Hf4ReCu3 (I41/amd)
functional: DFT (PBE)
density: 13.10 g/cm³
energy above competing phases: 16 meV/atom
cohesive energy: 5.71 eV/atom
states at Fermi level: 0.81 per eV per atom

EuMnB4 (Cmmm)
functional: r2SCAN meta-GGA
density: 6.85 g/cm³
cohesive energy: 5.47 eV/atom
states at Fermi level: 0.241 per eV per atom

TcRu3B6 (P3m1)
functional: r2SCAN meta-GGA
density: 8.24 g/cm³
cohesive energy: 6.61 eV/atom
states at Fermi level: 0.197 per eV per atom

Ca2LaSbO6 (Pc)
functional: r2SCAN meta-GGA
density: 5.31 g/cm³
energy above competing phases: -18 meV/atom
cohesive energy: 5.69 eV/atom

MnNi$_4$P (manganese nickel phosphide) (P3m1)
functional: r2SCAN meta-GGA
density: 7.83 g/cm³
energy above competing phases: 131 meV/atom
cohesive energy: 4.48 eV/atom
states at Fermi level: 0.43 per eV per atom

half-Heusler PdSbY
functional: DFT (PBE)
density: 7.31 g/cm³
energy above competing phases: -144 meV/atom
cohesive energy: 4.66 eV/atom

orthorhombic perovskite yttrium scandate
functional: DFT (PBE)
density: 4.84 g/cm³
energy above competing phases: 33 meV/atom
cohesive energy: 7.07 eV/atom
measured: density = 4.931 g/cm³ (perovskite, from unit-cell volume)

B$_2$LaO$_6$Sc (R$\bar{3}$c)
functional: DFT (PBE)
density: 4.15 g/cm³
cohesive energy: 7.01 eV/atom

Lu$_3$CoGa$_5$ intermetallic (P$\bar{6}$2m)
functional: r2SCAN meta-GGA
density: 9.59 g/cm³
energy above competing phases: -29 meV/atom
cohesive energy: 4.18 eV/atom
states at Fermi level: 0.29 per eV per atom

FO$_2$Pa (P3m1)
functional: r²SCAN+rVV10
density: 8.26 g/cm³
cohesive energy: 7.25 eV/atom

K$_2$Y$_2$FeO$_5$ (potassium yttrium iron oxide) (P1)
functional: r²SCAN+U
density: 4.25 g/cm³
energy above competing phases: 51 meV/atom

Na4Co2Ge3O10 (C2/m)
functional: r²SCAN+U
density: 4.80 g/cm³
energy above competing phases: 34 meV/atom

MnCr$_5$O$_{16}$ (manganese chromium oxide) (P2$_1$/c)
functional: r²SCAN+U
density: 3.16 g/cm³
energy above competing phases: 40 meV/atom

PS$_3$Tl$_2$ (P$\bar{1}$), no spin
functional: r²SCAN+rVV10
density: 5.70 g/cm³
cohesive energy: 3.40 eV/atom

ScAlSe3 (Cmc21)
functional: rev-vdW-DF2
density: 4.12 g/cm³
energy above competing phases: 16 meV/atom

Ba$_2$BrF$_2$I (P4mm)
functional: r2SCAN meta-GGA
density: 5.21 g/cm³
energy above competing phases: 10 meV/atom
cohesive energy: 4.71 eV/atom